Computed values

| Compound | Space group | Theory | Result |
|---|---|---|---|
| SrZnNiSi2N | F222 | vdW-DF3-opt1 | cell volume V 370.0 Å³; number of atoms in the cell 24 |
| TlLiCa3O4 | Cm, no. 8 | r2SCAN | unit cell volume (Z = 2) 296.7 Å³; volume per atom 16.48 Å³ |
| Ge5S3Se2 | Imm2, no. 44 | PBE | volume of the unit cell 433.5 Å³; number of formula units Z 2 |
| body-centered cubic aluminum | - | PBEsol | conventional cell volume 33.11 Å³; number of atoms in the cell 2 |
| CuAlSiO4 | I-4, no. 82 | SevenNet-0+D3(BJ) (machine-learned potential) | volume of the conventional unit cell (14 atoms) 168.0 Å³ |
| Pt3Cu | P63/mmc | r2SCAN | unit cell volume (8 atoms) 115.8 Å³ |
| CaHgI2 | R-3m, no. 166 | r2SCAN | unit cell volume (hexagonal axes, 12 atoms) 520.8 Å³ |
| AuCuAl2 | P2/m, no. 10 | LDA | volume of the conventional unit cell 58.13 Å³; number of atoms in the cell 4 |
| Ni2AuSn | Pmmn, no. 59 | r2SCAN | volume of the unit cell (Z = 2) 115.4 Å³ |
| In2GaAlSb4 | Amm2, no. 38 | PET-OMAD-S (machine-learned potential) | unit cell volume 505.9 Å³; number of atoms in the cell 16 |
| CaBe5P4 | R3m | r2SCAN | conventional cell volume (hexagonal axes, 30 atoms) 441.0 Å³ |
| V2Mn3CoPb2 | R3m, no. 160 | r2SCAN | unit cell volume (hexagonal axes, 24 atoms) 331.3 Å³ |
| spinel CdGa2O4 | Fd-3m | r2SCAN | cell volume 639.1 Å³; number of formula units Z 8; volume per atom 11.41 Å³ |
| PbCdS2 | Pmn2_1, no. 31 | PBEsol | cell volume V (8 atoms) 189.0 Å³ |
| CaEuFeNbO6 | F-43m | r2SCAN+U | volume of the unit cell 493.6 Å³; number of atoms in the cell 40 |
| InGa2Al3N6 | P3m1, no. 156 | PBEsol | cell volume (Z = 1) 138.7 Å³ |